According to DFT (r2SCAN), LaAu3Al7 (R-3c, no. 167) has a real part of the relative permittivity at 633 nm of 2.2 and an ε2 at 633 nm of 32. According to DFT (r2SCAN), Y5Sc4 (P6_3/mcm, no. 193) has a real part of the relative permittivity at 633 nm of 0.50 and an ε2 at 633 nm of 21. At the DFT (r2SCAN) level, NiPdAgIn (F-43m, no. 216) shows a real part of the relative permittivity at 633 nm of -8.8 and an ε2 at 633 nm of 18. According to DFT (r2SCAN), L12 CrPd3 has a real part of the relative permittivity at 633 nm of -11 and an ε2 at 633 nm of 12. According to DFT (r2SCAN), ScHfAl2 (P4/mmm, no. 123) has a real part of the relative permittivity at 633 nm of 1.0 and an ε2 at 633 nm of 19. At the DFT (r2SCAN) level, Zr2Rh3Zn (P-3m1) shows a real part of the relative permittivity at 633 nm of 4.3 and an ε2 at 633 nm of 13. According to DFT (r2SCAN), Y4SiAsSe2 (P2/m, no. 10) has a real part of the relative permittivity at 633 nm of 6.3 and an ε2 at 633 nm of 8.1. At the DFT (r2SCAN) level, Mg3Ni4Ga2 (C2/m, no. 12) shows a real part of the relative permittivity at 633 nm of -7.2 and an ε2 at 633 nm of 14. At the DFT (r2SCAN) level, MgSc5N6 (C2/m, no. 12) shows a real part of the relative permittivity at 633 nm of 6.0 and an ε2 at 633 nm of 1.2. According to DFT (r2SCAN), MgAuZn4 (F-43m) has a real part of the relative permittivity at 633 nm of -17 and an ε2 at 633 nm of 45. According to DFT (r2SCAN), Mo2FePt (P4/mmm, no. 123) has a real part of the relative permittivity at 633 nm of -3.1 and an ε2 at 633 nm of 38. At the r²SCAN+rVV10 level, UBi (Pm-3m, no. 221) shows a real part of the relative permittivity at 633 nm of 11 and an ε2 at 633 nm of 21.